* Ge₃O₄ (P4₂/mbc, tetragonal), Hᵢ defect: DFT-HSE06 (-1/+1) charge transition level above the VBM 2.03 eV, (-1/+1) charge transition level below the CBM 1.15 eV
* AgInSeS (Cc), In vacancy: DFT-HSE06 (remark: further charges may be stable) (+1/+2) charge transition level above the VBM 0.23 eV, (+1/+2) charge transition level below the CBM 0.99 eV, (0/+1) charge transition level above the VBM 0.38 eV, (0/+1) charge transition level below the CBM 0.84 eV, (-1/0) charge transition level above the VBM 0.46 eV, (-1/0) charge transition level below the CBM 0.76 eV
* ordered Hf₀.₂₅Ti₀.₇₅O₂ (P1̄, triclinic), Hᵢ defect: DD-RSH-CAM (0/+1) charge transition level above the VBM 3.39 eV
* orthorhombic SeSn (Pnma, orthorhombic), In_Sn defect: DFT-HSE06 (0/+1) charge transition level above the VBM 0.34 eV, (0/+1) charge transition level below the CBM 0.70 eV, (-1/0) charge transition level above the VBM 0.35 eV, (-1/0) charge transition level below the CBM 0.69 eV
* AlCuSe₄Zn₂ (I4̄2m, tetragonal), Pm_Cu defect: DFT-HSE06 (remark: 4f levels left out) (+1/+2) charge transition level above the VBM 1.82 eV, (+1/+2) charge transition level below the CBM 0.42 eV, (0/+1) charge transition level above the VBM 1.92 eV, (0/+1) charge transition level below the CBM 0.32 eV
* β-Ga₂Se₃, N_Se defect, site 4a at 0.16 0.08 0.38: DFT-HSE06 (remark: further charges may be stable) (-1/0) charge transition level above the VBM 0.09 eV, (-1/0) charge transition level below the CBM 2.02 eV
* BeCd₄Se₅ (I4̄, tetragonal), v_Be defect: DFT-HSE06 (remark: further charges may be stable) (0/+2) charge transition level above the VBM 0.43 eV, (0/+2) charge transition level below the CBM 1.55 eV, (-2/0) charge transition level above the VBM 0.81 eV, (-2/0) charge transition level below the CBM 1.17 eV
* BiSiTe₃ (P3̄1m, trigonal), Se_Te defect: DFT-HSE06 (-2/0) charge transition level above the VBM 1.17 eV, (-2/0) charge transition level below the CBM 0.01 eV
* C₁₇H₁₇ClN₂O₃ (P1̄, triclinic), v_O defect, site 2i at 0.36 0.1 0.65: DD-RSH-CAM (-1/0) charge transition level above the VBM 4.10 eV, (-1/0) charge transition level below the CBM 1.16 eV, (-2/-1) charge transition level above the VBM 4.70 eV, (-2/-1) charge transition level below the CBM 0.56 eV
* monoclinic ZrO2 (P21/c), F on O's site next to a vacancy of O: DFT-HSE06 (remark: at or just beyond a band edge in HSE06) (-2/-1) charge transition level above the VBM 5.22 eV, (-2/-1) charge transition level below the CBM -0.02 eV
* LiZn(CO3)(OH) (Pmn21), interstitial H: r2SCAN with HSE06 band edges (-1/+1) charge transition level above the VBM 3.71 eV, (-1/+1) charge transition level below the CBM 2.22 eV
* Bi₃InO₆ (R3̄, rhombohedral), Sn_Bi defect: r2SCAN with HSE06 band edges (-1/+1) charge transition level above the VBM 2.23 eV, (-1/+1) charge transition level below the CBM 1.16 eV
* ordered AgAlTe₀.₅S₁.₅ (C2, monoclinic), v_S defect, site 4c at 0.25 0.29 0.7: r2SCAN with HSE06 band edges (0/+2) charge transition level above the VBM 0.82 eV, (0/+2) charge transition level below the CBM 1.78 eV, (-1/0) charge transition level above the VBM 2.29 eV, (-1/0) charge transition level below the CBM 0.30 eV
* orthorhombic Sb₂Se₃ (Pnma, orthorhombic), Ga_Sb defect, site 4c at 0.36 0.25 0.96: r2SCAN+rVV10 with HSE06 band edges (remark: further charges may be stable) (-2/0) charge transition level above the VBM 1.20 eV, (-2/0) charge transition level below the CBM 0.21 eV
* C₃In₂N₆ (R3̄c, rhombohedral), Zn_In defect: r2SCAN with HSE06 band edges (remark: further charges may be stable) (-1/0) charge transition level above the VBM 0.91 eV, (-1/0) charge transition level below the CBM 2.46 eV
* CaIn₂S₄ (Cccm, orthorhombic), In_S defect, site 8l at 0.21 0.93 0: DD-RSH-CAM (remark: further charges may be stable) (-3/-1) charge transition level above the VBM 3.36 eV, (-3/-1) charge transition level below the CBM 0.23 eV
* Pt₂Se₃Tl (P3̄m1, trigonal), v_Tl defect: r2SCAN with HSE06 band edges (-1/0) charge transition level above the VBM 0.01 eV, (-1/0) charge transition level below the CBM 0.98 eV
* In₂S₂Se₂Zn (P1, triclinic), v_Se defect, site 1a at 0.92 0.86 0.27: r2SCAN+rVV10 with HSE06 band edges (0/+2) charge transition level above the VBM 0.56 eV, (0/+2) charge transition level below the CBM 1.62 eV
* Ba3Zr2O7 (I4/mmm), O vacancy, site 2b at 0 0 0.5: r2SCAN with HSE06 band edges (remark: further charges may be stable) (+1/+2) charge transition level above the VBM 3.47 eV, (+1/+2) charge transition level below the CBM 1.21 eV, (0/+1) charge transition level above the VBM 4.40 eV, (0/+1) charge transition level below the CBM 0.29 eV
* SZn (P3m1, trigonal), Hᵢ defect: r2SCAN with HSE06 band edges (-1/+1) charge transition level above the VBM 2.15 eV, (-1/+1) charge transition level below the CBM 1.23 eV
* 3R-MoTe₂, v_Te defect, site 3a at 0 0 0.25: r2SCAN+rVV10 with HSE06 band edges (remark: further charges may be stable) (-1/0) charge transition level above the VBM 0.82 eV, (-1/0) charge transition level below the CBM 0.43 eV
* K2NiF4-type HfO₄Sr₂, Nb_Hf defect: DD-RSH-CAM (remark: The perfect crystal gains by a distortion that a defect or a carrier set off in another calculation, so it is probably unstable at 0 K, and these numbers are for the undistorted form) (0/+1) charge transition level above the VBM 4.57 eV, (0/+1) charge transition level below the CBM 2.14 eV, (-1/0) charge transition level above the VBM 5.48 eV, (-1/0) charge transition level below the CBM 1.23 eV, (-2/-1) charge transition level above the VBM 6.09 eV, (-2/-1) charge transition level below the CBM 0.62 eV
* sapphire (Al₂O₃), Feᵢ defect: r2SCAN with HSE06 band edges (remark: further charges may be stable) (0/+1) charge transition level above the VBM 6.53 eV, (0/+1) charge transition level below the CBM 1.56 eV, (-2/0) charge transition level above the VBM 7.66 eV, (-2/0) charge transition level below the CBM 0.43 eV
* AgAlCd₂Te₄ (I4̄2m, tetragonal), Li_Cd defect: r2SCAN+rVV10 with HSE06 band edges (-1/0) charge transition level above the VBM 0.06 eV, (-1/0) charge transition level below the CBM 1.77 eV
* BiInS₃ (Pnma, orthorhombic), Sᵢ defect: DFT-HSE06 (remark: further charges may be stable) (+2/+4) charge transition level above the VBM 0.59 eV, (+2/+4) charge transition level below the CBM 1.59 eV, (0/+2) charge transition level above the VBM 1.09 eV, (0/+2) charge transition level below the CBM 1.08 eV
* LiSe₂Tb (R3̄m, rhombohedral), v_Tb defect: r2SCAN with HSE06 band edges (remark: further charges may be stable; 4f levels left out) (-2/+1) charge transition level above the VBM 0.71 eV, (-2/+1) charge transition level below the CBM 1.59 eV, (-3/-2) charge transition level above the VBM 0.72 eV, (-3/-2) charge transition level below the CBM 1.58 eV
* As₄CdIn₄S (R3m, rhombohedral), Co_In defect, site 3a at 0 0 0.2: r2SCAN+rVV10 with HSE06 band edges (-1/0) charge transition level above the VBM 0.14 eV, (-1/0) charge transition level below the CBM 0.33 eV
* Ag₃S₂SbSe₂ (C2, monoclinic), v_Ag defect, site 4c at 0.22 0.34 0.27: r2SCAN+rVV10 with HSE06 band edges (-1/0) charge transition level above the VBM 0.03 eV, (-1/0) charge transition level below the CBM 1.05 eV
* K2NiF4-type CdCl₄Rb₂, Ag_Cd defect: r2SCAN+rVV10 with HSE06 band edges (0/+1) charge transition level above the VBM 0.83 eV, (0/+1) charge transition level below the CBM 3.75 eV, (-1/0) charge transition level above the VBM 1.88 eV, (-1/0) charge transition level below the CBM 2.71 eV
* alpha-AgS₂Sb (C2/c, monoclinic), v_S defect, site 8f at 0.14 0.15 0.7: DD-RSH-CAM (remark: further charges may be stable) (0/+2) charge transition level above the VBM 0.86 eV, (0/+2) charge transition level below the CBM 1.46 eV
* AgAl₃As₂Se₂ (P4̄m2, tetragonal), O_As defect: DFT-HSE06 (remark: further charges may be stable) (-1/+1) charge transition level above the VBM 1.27 eV, (-1/+1) charge transition level below the CBM 0.79 eV
* N₂O₆Sr (Pa3̄, cubic), Cuᵢ defect: r2SCAN with HSE06 band edges (remark: further charges may be stable) (+1/+2) charge transition level above the VBM 1.02 eV, (+1/+2) charge transition level below the CBM 4.86 eV, (0/+1) charge transition level above the VBM 4.26 eV, (0/+1) charge transition level below the CBM 1.62 eV